PBE run on LiReSbBi (I4/mmm) finished: net moment = 0.17 μB/formula unit
r2SCAN run on CuTi5S10 (P-1) finished: net moment = 0.00 μB/formula unit
HSE06 run on BaNdMn2O6 (P4/mmm) (remark: other calculations of this phase find no net moment) finished: total magnetic moment per formula unit = 10.0 μB
r2SCAN run on NaGdTi2O6 (Pmn21) finished: net magnetic moment = 7.0 μB/formula unit
r2SCAN run on NbFePt3 (C2/c) finished: net magnetic moment = 3.17 μB per formula unit
r2SCAN run on TaOs (Pm-3m) finished: total spin moment = 0.00 μB per formula unit
r2SCAN run on CaAsP2 (P-1) finished: net moment = 0.00 μB/formula unit
PBE run on Rb2FeZn4Sb4 (Cmcm) finished: magnetic moment = 0.00 μB/formula unit
r²SCAN+rVV10 run on HgPt2I6 (I4/mcm) finished: total magnetic moment = 0.00 μB/formula unit
PBEsol run on Co2Cu5 (Immm) (remark: another spin order may be lower) finished: total magnetic moment = 3.00 μB per formula unit
HSE06 run on VMo2TaS8 (P3m1) (remark: another spin order may be lower) finished: magnetic moment = 1.00 μB/formula unit
r²SCAN+rVV10 run on Cu2RuTe3 (C2/m) finished: magnetic moment = 0.00 μB per formula unit